DFT results

crystal  symmetry  case  functional  result
Sc2V4Si3C3  C2/c  -  r²SCAN  energy above the ground-state hull 30 meV atom⁻¹; energy of cohesion 5.98 eV atom⁻¹; total DOS at the Fermi energy 0.63 per eV per atom; γ_band 17.8 mJ/(mol K²); ρ_calc 4.65 g/cc
C8H10O8P2U  #14  -  r2SCAN+rVV10  CV,m at 50 K 64 J/(mol K); CV,m at 100 K 133 J/(mol K); CV,m at 200 K 235 J/(mol K); CV,m at 298 K 319 J/(mol K); CV,m at 600 K 493 J/(mol K); CV,m at 1000 K 592 J/(mol K)
VTaO4  #13  -  r2SCAN+U  vib. entropy (50 K) 4.8 J/(mol K); vib. entropy (100 K) 21.0 J/(mol K); vib. entropy (200 K) 63.0 J/(mol K); vib. entropy (298 K) 102.6 J/(mol K); vib. entropy (600 K) 190.8 J/(mol K); vib. entropy (1000 K) 263.4 J/(mol K)
Ti3ZrC2Sb2  #156  -  r²SCAN  energy above the ground-state hull 59 meV atom⁻¹; energy of cohesion 5.79 eV atom⁻¹; total DOS at the Fermi energy 0.64 per eV per atom; γ_band 12.00 mJ/(mol K²); ρ_calc 6.65 g/cc; formation energy E_f calculated with spin–orbit coupling (SOC) -0.785 eV atom⁻¹
AuNb2C  #194  (11-20) biaxial strain, ε = +1%  PBEsol+DMFT  γ 5.568 mJ/(mol K²)
CuGe2Te4  #111  -  r2SCAN+rVV10  energy above the ground-state hull 63 meV atom⁻¹; energy of cohesion 3.20 eV atom⁻¹; total DOS at the Fermi energy 0.41 per eV per atom; γ_band 6.79 mJ/(mol K²); ρ_calc 5.81 g/cc; formation energy E_f calculated with spin–orbit coupling (SOC) -0.009 eV atom⁻¹
NaCuIrBr6  P-31c  -  r2SCAN+rVV10  energy above the ground-state hull 62 meV atom⁻¹; energy of cohesion 3.07 eV atom⁻¹; total DOS at the Fermi energy 0.85 per eV per atom; γ_band 18.09 mJ/(mol K²); ρ_calc 5.44 g/cc; formation energy E_f calculated with spin–orbit coupling (SOC) -0.650 eV atom⁻¹
HfCr2N  P4/nmm  -  PBEsol+DMFT  γ 6.912 mJ/(mol K²)
CuPdCoTi  #99  -  r²SCAN  energy above the ground-state hull 61 meV atom⁻¹; energy of cohesion 4.66 eV atom⁻¹; total DOS at the Fermi energy 0.26 per eV per atom; γ_band 2.48 mJ/(mol K²); ρ_calc 8.68 g/cc
HfRu4Si3  #229  -  r²SCAN  directionally averaged linear coefficient of thermal expansion (CTE) at 300 K 9.706 ppm/K; macroscopic Grüneisen parameter at 300 K 2.757; Cp at 300 K 184.88 J/(mol K); S(298.15 K) 216.32 J/(mol K)
Zn4AuLa2Si3  #115  -  r²SCAN  energy above the ground-state hull 49 meV atom⁻¹; energy of cohesion 3.65 eV atom⁻¹; total DOS at the Fermi energy 0.22 per eV per atom; γ_band 5.3 mJ/(mol K²); ρ_calc 7.18 g/cc; formation energy E_f calculated with spin–orbit coupling (SOC) -0.536 eV atom⁻¹
Nb5Zn  Cmmm  -  r²SCAN  energy above the ground-state hull 52 meV atom⁻¹; energy of cohesion 5.62 eV atom⁻¹; total DOS at the Fermi energy 0.98 per eV per atom; γ_band 13.86 mJ/(mol K²); ρ_calc 8.45 g/cc
Zn2Ag3  #12  -  r²SCAN  energy above the ground-state hull 15 meV atom⁻¹; energy of cohesion 2.34 eV atom⁻¹; total DOS at the Fermi energy 0.24 per eV per atom; γ_band 2.75 mJ/(mol K²); ρ_calc 9.47 g/cc
Pt3V2  #71  -  PBEsol+DMFT  γ 13.605 mJ/(mol K²)
VAu  Pmma  -  PBEsol+DMFT  γ 9.098 mJ/(mol K²)
Cu2SiSe2S  #36  -  r²SCAN  vib. entropy (50 K) 23.4 J/(mol K); vib. entropy (100 K) 67.8 J/(mol K); vib. entropy (200 K) 141.6 J/(mol K); vib. entropy (298 K) 193.8 J/(mol K); vib. entropy (600 K) 292.8 J/(mol K); vib. entropy (1000 K) 368.4 J/(mol K)
VY3O6  #36  element: O  harmonic phonons in HSE06 (with PBEsol+U's Born charges)  upper-to-lower edge frequency ratio of the lowest phonon band gap (HSE06, 1 if no gap) 1.02; HSE06 zero-point energy 61.6 meV atom⁻¹; S_vib (298 K, HSE06) 198 J/(mol K); heat capacity at 298 K in the harmonic approximation (HSE06) 198 J/(mol K); HSE06 oxygen phonon band center 408 cm⁻¹; HSE06 mean force constant of O 177 N/m
ordered Ti0.5Zr0.5Zn  #225  -  PBEsol+DMFT  γ 0.942 mJ/(mol K²)
ordered Mg0.25Cd0.75S  #215  -  r2SCAN+rVV10  vib. entropy (50 K) 10.8 J/(mol K); vib. entropy (100 K) 25.4 J/(mol K); vib. entropy (200 K) 49.6 J/(mol K); vib. entropy (298 K) 67.0 J/(mol K); vib. entropy (600 K) 100.2 J/(mol K); vib. entropy (1000 K) 125.2 J/(mol K)
AuSrSb  #194  -  r2SCAN+rVV10  energy above the ground-state hull 0.0 meV atom⁻¹; energy of cohesion 3.85 eV atom⁻¹; total DOS at the Fermi energy 0.03 per eV per atom; γ_band 0.21 mJ/(mol K²); ρ_calc 8.13 g/cc; formation energy E_f calculated with spin–orbit coupling (SOC) -1.005 eV atom⁻¹
ordered In0.5Al1.5O3  #15  -  PET-MAD, harmonic, on a structure that the potential relaxed and DFT didn't  edge ratio ν_high/ν_low of the lowest-lying vibrational band gap predicted by an ML potential (1 for a gapless spectrum) 1.05; zero-point energy from a machine-learned potential 83.5 meV atom⁻¹; harmonic lattice entropy at 298 K from ML force field phonons 71.0 J/(mol K)
Y6SnSb2Te3  C2/m  -  r2SCAN+rVV10  energy above the ground-state hull 6 meV atom⁻¹; energy of cohesion 5.01 eV atom⁻¹; total DOS at the Fermi energy 0.32 per eV per atom; γ_band 9.0 mJ/(mol K²); ρ_calc 6.00 g/cc; formation energy E_f calculated with spin–orbit coupling (SOC) -1.457 eV atom⁻¹
GaNiY2  #123  using the Sc2NiGa cell parameters  PBEsol+DMFT  γ 5.008 mJ/(mol K²)
VTa2C2  #12  -  r²SCAN  energy above the ground-state hull 43 meV atom⁻¹; energy of cohesion 7.81 eV atom⁻¹; total DOS at the Fermi energy 0.39 per eV per atom; γ_band 4.60 mJ/(mol K²); ρ_calc 12.05 g/cc; formation energy E_f calculated with spin–orbit coupling (SOC) -0.644 eV atom⁻¹